Q: What does PBE+D3(BJ) give for rock-salt NaCl [Fm-3m] (at 4 GPa)?
A: The harmonic mean of the directional hole effective masses is 1.152 m_e.

Task: estimate the LDA result for cubic BN (under an applied pressure of 6 GPa).
Answer: harmonic mean of the directional hole effective masses 0.523 m_e

Q: What does LDA give for Cd₄TeS₃ [P-43m] (+2.4% strain along the [111] axis, no transverse cell relaxation)?
A: The harmonic mean of the directional hole effective masses is 0.161 m_e, the E_strain is 4.283 meV atom⁻¹ and the stress along the uniaxial loading direction (positive for tension) is 2.144 GPa.

Task: estimate the GGA-PBE result for KTaO3 [Pm-3m] (at 20 GPa) (remark: doubtful).
Answer: harmonic mean of the directional hole effective masses 1.326 m_e

Task: estimate the LDA result for InAl₂Sb₃ [I-4m2].
Answer: harmonic mean of the directional hole effective masses 0.106 m_e

Task: estimate the GGA-PBEsol result for CdZnTe2 [P3m1] (on the lattice of HgZnTe2).
Answer: harmonic mean of the directional hole effective masses 0.179 m_e

Q: What does GGA-PBE give for AlGa₂N₃ [P-3m1] (remark: doubtful)?
A: The harmonic mean of the directional hole effective masses is 0.734 m_e.

Task: estimate the LDA result for Na3Sc2InS6 [C2/m].
Answer: harmonic mean of the directional hole effective masses 0.492 m_e

Task: estimate the GGA-PBE result for MgZn₂O₃ [P3m1] (under an applied pressure of 8 GPa).
Answer: harmonic mean of the directional hole effective masses 0.662 m_e

Q: What does GGA-PBE give for B1 LiCl (under an applied pressure of 6 GPa)?
A: The harmonic mean of the directional hole effective masses is 1.198 m_e.

Q: What does WC give for zinc-blende AlP [F-43m] (under an applied pressure of 4 GPa)?
A: The harmonic mean of the directional hole effective masses is 0.355 m_e.

Q: What does GLLB-SC give for RbO [P6₃/mmc] (remark: doubtful)?
A: The harmonic mean of the directional hole effective masses is 3.321 m_e.

Task: estimate the PBE+D3(BJ) result for wurtzite AlN.
Answer: harmonic mean of the directional hole effective masses 0.665 m_e

Task: estimate the GGA-PBE result for vacancy-ordered double perovskite Rb2ZrCl6 [Fm-3m] (remark: doubtful).
Answer: harmonic mean of the directional hole effective masses 1.679 m_e

Q: What does GFN1-xTB (tight binding) give for zinc-blende SiGe (+0.5% biaxial strain parallel to (001)) (remark: doubtful: the gap is so narrow that the bands may be inverted)?
A: The harmonic mean of the directional hole effective masses is 0.207 m_e.

Task: estimate the LDA result for B2PSb [P-4m2].
Answer: harmonic mean of the directional hole effective masses 0.244 m_e

Task: estimate the GGA-PBEsol result for Ga2AlAs3 [Cmc21].
Answer: harmonic mean of the directional hole effective masses 0.146 m_e, Voigt–Reuss–Hill shear modulus 39.90 GPa, Hill Young's modulus E_H 100.9 GPa, Poisson's ratio (Hill) 0.264 and empirically estimated Vickers hardness 6.025 GPa

Q: What does GGA-PBEsol give for La₃YAl₄O₁₂ [Im-3m] (remark: doubtful)?
A: The harmonic mean of the directional hole effective masses is 0.842 m_e.

Task: estimate the LDA result for BaPbO₃ [Imma].
Answer: harmonic mean of the directional hole effective masses 1.542 m_e

Task: estimate the GGA-PBEsol result for MgZn₃Se₄ [P-43m].
Answer: harmonic mean of the directional hole effective masses 0.274 m_e, Voigt–Reuss–Hill shear modulus 23.90 GPa, Hill Young's modulus E_H 63.37 GPa, ω_max(Γ) of the simulation cell 298.4 1/cm, energy relative to the composition-weighted average of ZnSe and MgSe in their F-43m forms 12.54 meV atom⁻¹ and Poisson's ratio (Hill) 0.326

Task: estimate the r²SCAN+rVV10 result for ScGaAl2N4 [Cm].
Answer: harmonic mean of the directional hole effective masses 2.141 m_e

Task: estimate the GGA-PBEsol result for Ba₃PbSe₄ [Pm-3m] (remark: doubtful).
Answer: harmonic mean of the directional hole effective masses 0.215 m_e

Task: estimate the r²SCAN result for CsRbPtCl6 [F-43m].
Answer: harmonic mean of the directional hole effective masses 3.484 m_e

Q: What does r²SCAN give for layered LiCoO₂ [R-3m]?
A: The harmonic mean of the directional hole effective masses is 3.880 m_e.

Task: estimate the GGA-PBE result for zinc-blende BeTe.
Answer: harmonic mean of the directional hole effective masses 0.278 m_e

Task: estimate the rev-vdW-DF2 result for Zr₃S₂Se₄ [P-3m1] (with the lattice vectors of Sn₃S₂Se₄).
Answer: harmonic mean of the directional hole effective masses 0.270 m_e

Task: estimate the LAK result for SrGaGeH [P3m1].
Answer: harmonic mean of the directional hole effective masses 0.101 m_e

Q: What does LDA give for AgAlCl₄ [C2/m]?
A: The harmonic mean of the directional hole effective masses is 2.801 m_e.

Task: estimate the GGA-PBEsol result for SnGe₂SiO₈ [Pm] (uniaxially strained by -3% along [010]).
Answer: harmonic mean of the directional hole effective masses 1.361 m_e, E_strain 11.52 meV atom⁻¹ and stress along the uniaxial loading direction (positive for tension) -12.73 GPa

Q: What does LDA give for rock-salt BaSe [Fm-3m] (at 6 GPa)?
A: The harmonic mean of the directional hole effective masses is 0.397 m_e.

Task: estimate the r²SCAN result for ZrHfO₄ [P2₁2₁2] (remark: doubtful).
Answer: harmonic mean of the directional hole effective masses 2.579 m_e

Task: estimate the GLLB-SC result for Ge₄SSe₃ [P2₁].
Answer: harmonic mean of the directional hole effective masses 0.485 m_e